Simulation summary

RbPbGaF6 in P312 / r2SCAN shifted to the HSE06 gap + spin-orbit coupling / refractive index at long wavelengths 1.51 / electronic permittivity 2.27 / refractive index at 589 nm 1.53 / birefringence at long wavelengths 0.039 / birefringence at 589 nm 0.040 / Abbe number 41